First-principles data

formula	space group	case	theory	result	experiment
NiAs-type MnO	-	u: 6.2, double counting: following, kelvin: 600	PBEsol+DMFT at 600 K with U = 6.2 eV, paramagnetic	DMFT spectral gap in the paramagnetic state 3.1 eV; largest screened local moment along one axis from paramagnetic DMFT 4.8 μ_B; largest unscreened (instantaneous) local moment along one axis within DMFT 4.84 μ_B	MnO (manganosite, Fm-3m): band gap = 3.6 eV
MnAl₂O₄ spinel	-	double counting: following, kelvin: 600	PBEsol+DMFT at 600 K with no U on the anions, paramagnetic	DMFT spectral gap in the paramagnetic state 3.2 eV; largest screened local moment along one axis from paramagnetic DMFT 4.8 μ_B; largest unscreened (instantaneous) local moment along one axis within DMFT 4.79 μ_B	-
Fe(OH)F	Pnma	double counting: following, kelvin: 600	PBEsol+DMFT at 600 K, paramagnetic	DMFT spectral gap in the paramagnetic state 3.7 eV; largest screened local moment along one axis from paramagnetic DMFT 3.9 μ_B; largest unscreened (instantaneous) local moment along one axis within DMFT 3.91 μ_B	-
CsCoH₃	P6₃/mmc	-	PBEsol+DMFT at 600 K with a fixed double counting, paramagnetic	DMFT spectral gap in the paramagnetic state 0.0 eV; effective mass enhancement from dynamical mean-field theory 2.6; γ per formula unit (DMFT) 19.3 mJ/(mol K²); largest unscreened (instantaneous) local moment along one axis within DMFT 1.43 μ_B; largest screened local moment along one axis from paramagnetic DMFT 0.6 μ_B	-
MnTcO3	R-3	double counting: following, kelvin: 600	PBEsol+DMFT at 600 K, paramagnetic	DMFT spectral gap in the paramagnetic state 1.4 eV; largest screened local moment along one axis from paramagnetic DMFT 4.8 μ_B; largest unscreened (instantaneous) local moment along one axis within DMFT 4.81 μ_B	-
BaFe(SO₄)₂	P-1	double counting: following, kelvin: 600	PBEsol+DMFT at 600 K, paramagnetic	DMFT spectral gap in the paramagnetic state 4.3 eV; largest screened local moment along one axis from paramagnetic DMFT 3.9 μ_B; largest unscreened (instantaneous) local moment along one axis within DMFT 3.89 μ_B	-
CrFe₂Ge₃	Cmmm	double counting: fixed, kelvin: 600	PBEsol+DMFT at 600 K with a fixed double counting, paramagnetic	DMFT spectral gap in the paramagnetic state 0.0 eV; effective mass enhancement from dynamical mean-field theory 3.2; γ per formula unit (DMFT) 89.7 mJ/(mol K²); DMFT persistent local moment 1.3 μ_B; instantaneous local moment from dynamical mean-field theory 2.32 μ_B	-
BaThTi2O6	Pmc21	double counting: following, kelvin: 600	PBEsol+DMFT at 600 K, paramagnetic	DMFT spectral gap in the paramagnetic state 0.0 eV; largest screened local moment along one axis from paramagnetic DMFT 0.9 μ_B; largest unscreened (instantaneous) local moment along one axis within DMFT 1.32 μ_B	-
Co2Ni3Zn5	Cmmm	double counting: fixed, kelvin: 600	PBEsol+DMFT at 600 K with a fixed double counting, paramagnetic	DMFT spectral gap in the paramagnetic state 0.0 eV; effective mass enhancement from dynamical mean-field theory 1.9; γ per formula unit (DMFT) 34.0 mJ/(mol K²); largest screened local moment along one axis from paramagnetic DMFT 0.6 μ_B; largest unscreened (instantaneous) local moment along one axis within DMFT 1.44 μ_B	-
TiCrAs	I4/mmm	double counting: fixed, kelvin: 600	PBEsol+DMFT at 600 K with a fixed double counting, paramagnetic	DMFT spectral gap in the paramagnetic state 0.0 eV; effective mass enhancement from dynamical mean-field theory 2.3; γ per formula unit (DMFT) 26.9 mJ/(mol K²); largest screened local moment along one axis from paramagnetic DMFT 1.4 μ_B; largest unscreened (instantaneous) local moment along one axis within DMFT 2.43 μ_B	-
KFeO₂	I-42d	double counting: following, kelvin: 600	PBEsol+DMFT at 600 K, paramagnetic	DMFT spectral gap in the paramagnetic state 3.9 eV; largest screened local moment along one axis from paramagnetic DMFT 4.6 μ_B; largest unscreened (instantaneous) local moment along one axis within DMFT 4.68 μ_B	-
Ni2VGa	Fm-3m	double counting: fixed, kelvin: 600	PBEsol+DMFT at 600 K with a fixed double counting, paramagnetic	DMFT spectral gap in the paramagnetic state 0.0 eV; effective mass enhancement from dynamical mean-field theory 1.4; γ per formula unit (DMFT) 9.7 mJ/(mol K²); largest screened local moment along one axis from paramagnetic DMFT 0.4 μ_B; largest unscreened (instantaneous) local moment along one axis within DMFT 1.92 μ_B	-